Simulation summary

[r2SCAN+rVV10] Ag2BeSnTe4 (I-42m): vibrational contribution to the free energy at 50 K = 24 meV atom⁻¹, vibrational contribution to the free energy at 100 K = 16 meV atom⁻¹, vibrational contribution to the free energy at 200 K = -12 meV atom⁻¹, vibrational contribution to the free energy at 298 K = -51 meV atom⁻¹, vibrational contribution to the free energy at 600 K = -215 meV atom⁻¹, vibrational contribution to the free energy at 1000 K = -492 meV atom⁻¹